Sn2Cd3S3Se2 (Imm2, #44) by HSE => cell volume V 605.0 Å³, number of atoms in the cell 20, volume per atom 30.25 Å³
V2ON (P4/mmm) by PET-MAD-S 1.6 (machine-learned potential) => cell volume V 35.17 Å³, number of formula units Z 1
Pb2TiSnO6 (lead titanium tin oxide) (Fm-3m, #225) by revPBE => cell volume V 544.1 Å³, number of atoms in the cell 40
Cd3HgSn2Si2P8 (C2, #5) by SG4 => cell volume V (32 atoms) 731.9 Å³
Li3MgGa2 (C2/m) by r²SCAN => cell volume V (Z = 4) 414.5 Å³, volume per atom 17.27 Å³
K4Sb3 (potassium antimonide) (Cmcm, #63) by PET-OMat-S (machine-learned potential) => cell volume V (28 atoms) 1157 Å³
CaY2Te3 (calcium yttrium telluride) (Immm, #71) by r2SCAN+rVV10 => cell volume V (Z = 2) 355.2 Å³
Ti-Ru-Ag-Al compound TiRuAgAl (I-4m2, #119) by GGA-PBE => cell volume V (Z = 2) 123.0 Å³, volume per atom 15.38 Å³
dicadmium stannate (Cd2SnO4) (C2/m, #12) by r²SCAN => cell volume V (14 atoms) 186.8 Å³
Rb2CuVO4 (Cmc21) by r²SCAN => cell volume V (Z = 4) 553.0 Å³
AuInSe2 (gold indium selenide) (Fdd2, #43) by HSE => cell volume V 911.7 Å³, number of formula units Z 8
Mn-Fe-Co-Ni compound MnFeCo2Ni4 (Pmm2, #25) by MACE-MPA-0 (machine-learned potential) => cell volume V 90.33 Å³, number of formula units Z 1
HgBeCl3 (P-1) by r2SCAN+rVV10 => cell volume V 233.9 Å³, number of formula units Z 2
BaPb2P2 (barium lead phosphide) (P-3m1, #164) by r²SCAN => cell volume V 158.2 Å³, number of atoms in the cell 5, volume per atom 31.65 Å³
Ti3VC2P2 (P-3m1, #164) by PET-MAD-S 1.6 (machine-learned potential) => cell volume V (Z = 2) 194.0 Å³
HfS3 (P21/m) by rev-vdW-DF2 => cell volume V (8 atoms) 163.3 Å³, volume per atom 20.42 Å³
LaIrGe2Si (I4mm) by GGA-PBEsol => cell volume V (Z = 2) 189.4 Å³, volume per atom 18.94 Å³
NaErSiO4 (Pnma, #62) by HSE => cell volume V (28 atoms) 360.6 Å³
Ga-Al-Bi compound Ga2AlBi3 (Pmm2, #25) by GGA-PBEsol => cell volume V 382.4 Å³, number of atoms in the cell 12
Li2BeSiO4 (C2221) by GGA-PBEsol => cell volume V (Z = 4) 290.3 Å³
α-diantimony tritelluride by HSE06+D3 => cell volume V (hexagonal axes, Z = 3) 456.4 Å³, volume per atom 30.43 Å³
CdHg3MgTe5 (cadmium mercury magnesium telluride) (R3m, #160) by r²SCAN => cell volume V (hexagonal axes) 1054 Å³, number of formula units Z 3, volume per atom 35.13 Å³
Ge3Si5 (Pmm2, #25) by r²SCAN => cell volume V 168.1 Å³, number of formula units Z 1, volume per atom 21.01 Å³
GeSi7C2 (Imm2, #44) by HSE12s => cell volume V (20 atoms) 312.0 Å³